First-principles data

DFT-r2SCAN predicts that Sc4AuC2Sb (space group P-6m2) has a bulk modulus of 109 GPa.